Computed values

- (001) La<sub>3</sub>Ni<sub>2</sub>Si<sub>3</sub> surface [Cmcm], 7.6 Å film: LDA calculated bandgap energy 0.00 eV
- SrMo<sub>3</sub>O<sub>6</sub>(PO<sub>4</sub>)<sub>2</sub> [P2<sub>1</sub>/m]: HSE06 calculated bandgap energy 2.26 eV
- MgCd<sub>2</sub>HgS<sub>4</sub> [I-42m], +0.5% biaxial strain in the (001) plane: PBEsol calculated bandgap energy 1.10 eV
- Pb<sub>5</sub>HgS<sub>3</sub>Te<sub>3</sub> [P3m1]: GW (G0W0@r2SCAN) calculated bandgap energy 0.87 eV
- ZnHfB<sub>4</sub>C<sub>16</sub>N<sub>16</sub> [P-3m1]: HSE06 calculated bandgap energy 0.00 eV
- (110) Fe<sub>2</sub>AlSi surface [P4/mmm], 3.9 Å film: HISS calculated bandgap energy 0.00 eV
- Ti<sub>2</sub>TaOs [P4/mmm]: HSE06 calculated bandgap energy 0.00 eV
- TiIrMgAl [F-43m]: r2SCAN calculated bandgap energy 1.12 eV
- TaNb<sub>2</sub>Ir [Ama2]: r2SCAN calculated bandgap energy 0.00 eV
- UP2O8Cl [C2/m, No. 12]: HSE06 calculated bandgap energy 3.08 eV
- K<sub>2</sub>ReBr<sub>5</sub>Cl [I4mm]: HSE06 calculated bandgap energy 2.57 eV
- rock-salt YN [Fm-3m]: HSE06 calculated bandgap energy 1.12 eV; vs lab value: band gap = 1.5 eV